## CsFe$_3$Te$_3$ (P$\bar{3}$)
r²SCAN results
net magnetic moment: 0.00 μB/formula unit

## Rb4MoSe4 (P-43m)
PBEsol results
remark: another spin order may be lower
total magnetization per formula unit: 2.00 Bohr magnetons

## Cs$_2$LiCr(CN)$_6$ (dicesium lithium hexacyanochromate(III)) (P2$_1$/c)
r²SCAN results
net magnetic moment: 0.00 μB/formula unit

## FeAlGe (I4mm)
WC results
remark: other calculations of this phase find no net moment
total magnetization per formula unit: 0.99 Bohr magnetons

## perovskite KMgF3 (Pm-3m)
r2SCAN+rVV10 results
magnetic moment per formula unit: 0.00 μB

## Co$_3$(BO$_3$)$_2$ (cobalt orthoborate) (Pnnm)
r2SCAN+U results
remark: the magnetic order is undecided
net magnetic moment: 3.00 μB per formula unit

## Li$_3$Cu$_2$SbO$_6$ (C2/m)
r²SCAN results
magnetic moment: 0.00 μB/formula unit

## Mo$_5$Mn$_3$ (P4/mmm)
r²SCAN results
remark: doubtful; another spin order may be lower
total spin moment per formula unit: 6.16 μB